Tb(10-11) [P6<sub>3</sub>/mmc] on a Ca<sub>3</sub>SiO(001) [Pnma] substrate was studied in r2SCAN+rVV10 (remark: this method failed a lab check: work of separation), where its ideal work of separation equals 1.20 J/m2.

Within r2SCAN+rVV10, NdSb(100) [Fm-3m] on a PtSi(011) [Pnma] substrate is found to have an ideal work of separation of 1.43 J/m2, a minimum interfacial distance of 2.55 angstrom and a contact potential difference of -1.02 eV.